Simulation summary

Formula, Symmetry, Case, Theory, Remark, Result
ZnCdMg14O16, No. 123, "neutral vacancy on the magnesium sublattice, Wyck. 4l, x/a = 0.26, y/b = 0, z/c = 0, Mg-rich chemical potential limit", r2SCAN meta-GGA, -, unrelaxed formation energy 8.96 eV
AlZr4As, No. 124, -, r2SCAN meta-GGA, -, resistivity times mean free path along worst axis 24.0 ×10⁻¹⁶ Ω m²
hexagonal InFeO3 (10-10) surface, No. 194, "top layer FeO2, then In2O2", r²SCAN+U, -, filled surface states above valence top 0.28 eV; empty surface states below conduction bottom 0.55 eV; tensile surface stress averaged over directions 1.5 N/m
struvite-type KMgAsO4·6H2O, -, holes, HSE06 + SOC, "The holes are so heavy that they may hop rather than move in bands, which the calculation assumes", Seebeck coefficient at 600 K (doping 1e+18 per cm³) 877 μV/K; Seebeck coefficient at 600 K (doping 1e+19 per cm³) 678 μV/K; Seebeck coefficient at 600 K (doping 1e+20 per cm³) 480 μV/K; Seebeck coefficient at 600 K (doping 1e+21 per cm³) 281 μV/K
Pr3Ga3Ge2O10S3, P-62c, -, SCAN, -, lattice constant a 10.089 Å; lattice constant c 7.395 Å
OsRbCsO4, No. 82, "I-4 ordering, 78% unlike pairs", DFT (PBEsol), -, calculated band gap 1.27 eV
YZnInSe3, Cmcm, -, r²SCAN+rVV10, -, energy above hull 60 meV/atom; cohesive energy 4.04 eV/atom; density 5.36 g/cm³
zirconium(IV) telluride (ZrTe2), No. 186, -, r²SCAN+rVV10, -, elastic constant (C11) 71.7 GPa; elastic constant (C12) 15.7 GPa; elastic constant (C13) 10.1 GPa; elastic constant (C33) 34.4 GPa; elastic constant (C44) 7.8 GPa
"Pm-3m LuMg(110) on P63/mmc SrIn2P2(0001), fit 2", -, -, r²SCAN+rVV10, this method failed a lab check: work of separation, work of separation 2.27 J/m²
Pb2RbBr5, No. 140, -, r²SCAN+rVV10, -, formation energy -1.32 eV per atom
Y3Si2O8Cl (100) surface, No. 62, "top layer YO2, then 2 O", r2SCAN meta-GGA, -, filled surface states above valence top 0.84 eV; empty surface states below conduction bottom 1.60 eV; tensile surface stress averaged over directions 0.2 N/m
HgLiPO4, No. 113, holes, r²SCAN + SOC, -, Seebeck coefficient at 300 K (doping 1e+18 per cm³) 714 μV/K; Seebeck coefficient at 300 K (doping 1e+19 per cm³) 516 μV/K; Seebeck coefficient at 300 K (doping 1e+20 per cm³) 320 μV/K; Seebeck coefficient at 300 K (doping 1e+21 per cm³) 135 μV/K
Rh3CaC, No. 221, -, r2SCAN meta-GGA, -, plasma frequency 4.15 eV; rms Fermi velocity 3.56 ×10⁵ m/s; resistivity times mean free path 11.6 ×10⁻¹⁶ Ω m²; spin polarisation of current -17 %
amorphous indium tin germanium zinc oxide (In0.4Sn0.29Ge0.19Zn0.12O1.68), -, -, r²SCAN+rVV10, a learned potential made the glass, electronic dielectric constant 4.14; static dielectric constant 14.1
SrLiN, No. 62, -, r2SCAN meta-GGA, -, bulk modulus 61 GPa
bismuth copper oxysulfide (BiCuOS), No. 129, -, r²SCAN + SOC, "The undoped crystal's own electrons and holes change the coefficient by 10 μV/K or more up to 10¹⁹ per cm³ at 600 K and up to 10²⁰ at 900 K, and the second set's often at heavier doping and lower temperature too. Those values, of which some even have their sign reversed, hang on the gap, and on giving electrons and holes the same relaxation time. r2SCAN usually makes a gap too narrow. HSE06 gives these bands a gap of 0.97 eV", "undoped Seebeck coefficient (a, 300 K) -232 μV/K; undoped Seebeck coefficient (a, 600 K) -162 μV/K; undoped Seebeck coefficient (a, 900 K) -146 μV/K; undoped Seebeck coefficient (c, 300 K) -476 μV/K; undoped Seebeck coefficient (c, 600 K) -237 μV/K; undoped Seebeck coefficient (c, 900 K) -170 μV/K"